DFT results

- Nd2NiPdO5 in P2/m: r2SCAN meta-GGA (remark: 4f moments left out) net magnetization 0.00 μB per atom
- V2CrTcNiAlB4 in Pmm2, (111) surface: r2SCAN meta-GGA surface energy 2.63 J/m²
- Ra3Bi2O6 in I4/mmm: r2SCAN meta-GGA theoretical band gap 0.93 eV
- Ru2TiSn in P4/mmm, 99Ru Mössbauer spectrum: r2SCAN meta-GGA Ru Mössbauer isomer shift with respect to ruthenium metal -0.47 mm/s, quadrupolar coupling constant at the Ru nucleus -0.20 mm/s, V_zz at the Ru nucleus -2.60 ×10²¹ V/m², EFG asymmetry parameter η at the Ru site 0.91
- Sr2Zn in I4/mmm: DFT (PBEsol) bulk modulus K 20 GPa
- Mn2Ru3Ga in Cmmm: r2SCAN meta-GGA stiffness matrix element C44 157 GPa, stiffness matrix element C55 159 GPa, stiffness matrix element C66 70.5 GPa
- AlB2-type titanium diboride in P6/mmm: r2SCAN meta-GGA electrical resistivity along the a axis at 300 K 6.2 μΩ-cm, c-axis resistivity at 300 K 7.9 μΩ-cm; vs expt.: resistivity 9 μΩ cm (C32 hexagonal), resistivity 6.5 μΩ cm (single crystal, along c, 293 K)
- non-crystalline Si-La-Nb-Bi-O (cation ratio Si:La:Nb:Bi = 43:24:19:14): r2SCAN+rVV10 (remark: a learned potential made the glass) Cahill-Pohl minimum thermal conductivity at 300 K 0.76 W/(m K), κ_min (Cahill-Pohl, high-T limit) 0.83 W/(m K), longitudinal acoustic velocity 4.28 km s⁻¹, transverse sound velocity 2.32 km s⁻¹